Calculated properties

1. monoclinic KAlP4O12 in No. 12, p-type conduction: r2SCAN with spin–orbit coupling (remark: The holes are so heavy that they may hop rather than move in bands, which the calculation assumes) maximum PF/τ at 300 K 2.9 ×10¹⁰ W/(m K² s), maximum PF/τ at 600 K 3.7 ×10¹⁰ W/(m K² s), maximum PF/τ at 900 K 3.9 ×10¹⁰ W/(m K² s)
2. Na2Sc2TeS6 in C2/m: HSE06 calculated band-gap energy 2.79 eV